Simulation summary

CrVO3 in P2/c; r2SCAN+U; ρ: 5.05 g/cm3; decomposition energy ΔEd (compound minus competing phases): 6 meV/atom
CaMgSn₂O₆ in R3; r2SCAN; ρ: 5.50 g/cm3; decomposition energy ΔEd (compound minus competing phases): 47 meV/atom; cohesion energy: 5.10 eV atom⁻¹